Simulation summary

K4AgI3 in Pm-3m by r2SCAN+rVV10 → conventional cell volume (Z = 1) 340.2 Å³, volume per atom 42.53 Å³
CaCdF₆Rb₂ in P4/nbm by r2SCAN → conventional cell volume (Z = 4) 692.0 Å³
Cd2Hg2SeTe3 in Amm2 by r2SCAN → conventional cell volume 541.6 Å³, number of formula units Z 2
AsSTm in Pnma by r2SCAN → conventional cell volume 238.9 Å³, number of atoms in the cell 12
Ag₂CoCuN₂Pb₄ in I4/mmm by SevenNet-l3i5 (machine-learned potential) → conventional cell volume (20 atoms) 420.8 Å³
LaAuTl2 in I4/mmm by r2SCAN → conventional cell volume (16 atoms) 427.0 Å³
AlN₃Zr₄ in P6₃/mmc by PBEsol → conventional cell volume 222.6 Å³, number of atoms in the cell 16
Au₃RbS₂ in P3̄m1 by mBEEF → conventional cell volume (6 atoms) 182.3 Å³
delafossite AgInO₂ by WC → conventional cell volume (hexagonal axes) 175.4 Å³, number of atoms in the cell 12
NiAs-type IrSn by r2SCAN → conventional cell volume 77.64 Å³, number of formula units Z 2
K₃S₃Sn in R3̄ by r2SCAN+rVV10 → conventional cell volume (hexagonal axes) 1242 Å³, number of formula units Z 6
Al₃O₁₄SbSi₂Sr₃ in P321 by CHGNet 0.3.0+D3(BJ) (machine-learned potential) → conventional cell volume 294.1 Å³, number of atoms in the cell 23, volume per atom 12.79 Å³